{"compound": "Sr2Ag7In", "space_group": "P-4m2", "method": "DFT (r2SCAN)", "remark": "metallic, and in good metals electrons carry most of the heat", "ratio of bulk to shear moduli (K/G)": 4.86, "longitudinal sound velocity [km/s]": 3.13, "shear wave velocity [km/s]": 1.26, "average elastic wave velocity v_m [km/s]": 1.42, "characteristic Debye temperature Θ [K]": 148, "minimum phonon thermal conductivity [W/m·K]": 0.38}